Calculated properties

## Nb2CoB2 in P4/mbm
r²SCAN results
density: 7.81 g/cm³
energy above competing phases: 18 meV/atom
cohesive energy: 6.66 eV/atom
states at Fermi level: 0.31 per eV per atom

## KFe2Ge3O8(OH)3 in P6_3/m
r²SCAN+U results
density: 4.67 g/cm³
energy above competing phases: 45 meV/atom

## Fe–P metallic glass (75 at.% Fe and 25 at.% P)
r²SCAN results
remark: a learned potential made the glass
density: 7.026 g/cm³
mean coordination: 12.065
mean bond length: 2.551 Å
formation energy: -0.150 eV/atom

## GaTaMoO7 in P21/c, no spin
r²SCAN+rVV10 results
density: 6.87 g/cm³
cohesive energy: 6.18 eV/atom

## rhombohedral C60 polymer (C) in R-3m
r²SCAN+rVV10 results
density: 2.02 g/cm³
energy above competing phases: 436 meV/atom
cohesive energy: 7.27 eV/atom
expt.: C (diamond, Fd-3m): cohesive energy = 7.4 eV per atom; C (phase not stated): density = 3.52 g/cm³ (single crystal, 298 K, listed as crystal)

## TiO(SO4) in Pnma
r²SCAN results
density: 3.12 g/cm³
energy above competing phases: 22 meV/atom
cohesive energy: 5.32 eV/atom
expt.: TiO(SO4) (phase not stated): density = 2.96 g/cm³

## BaRhAuSb2 in P4/nmm
r²SCAN+rVV10 results
density: 9.31 g/cm³

## HfTeS in P3m1
r²SCAN+rVV10 results
density: 7.05 g/cm³
energy above competing phases: 20 meV/atom
cohesive energy: 5.46 eV/atom
states at Fermi level: 0.04 per eV per atom

## ordered Mg7Ga0.5Al0.5 in P-6m2
r²SCAN results
density: 2.11 g/cm³
energy above competing phases: 29 meV/atom
cohesive energy: 1.90 eV/atom
states at Fermi level: 0.37 per eV per atom

## NH4SnI3 in Pnma
r²SCAN+rVV10 results
density: 4.20 g/cm³
energy above competing phases: 1 meV/atom
cohesive energy: 2.95 eV/atom

## SrZn(CO3)2 in R-3
r²SCAN results
density: 3.92 g/cm³
energy above competing phases: 23 meV/atom
cohesive energy: 5.52 eV/atom

## Sr2Ag3AlGe4 in P-4m2
r²SCAN results
density: 6.32 g/cm³

## TaW2B4 in Immm
r²SCAN results
density: 14.33 g/cm³
energy above competing phases: 30 meV/atom
cohesive energy: 7.44 eV/atom
states at Fermi level: 0.29 per eV per atom

## a-Hf0.49Y0.33Si0.18O1.835
r²SCAN+rVV10 results
remark: a learned potential made the glass
density: 6.759 g/cm³
Young's modulus: 119.134 GPa
mean coordination of the cations: 5.939
mean bond length: 2.120 Å
formation energy: -3.638 eV/atom

## a-Si0.67Zr0.18Al0.15O1.925
r²SCAN+rVV10 results
remark: a learned potential made the glass
density: 2.79 g/cm³

## Ba2CeCu4O8 in Cmmm
r²SCAN+U results
density: 6.44 g/cm³
energy above competing phases: 29 meV/atom
states at Fermi level: 0.14 per eV per atom